DFT results

ordered Ga₀.₅Al₀.₅Sb (space group P-4m2) | HSE06 with spin-orbit coupling where it matters, averaged at 300 K, over all directions | direction-averaged hole mass from HSE06 0.32 m_0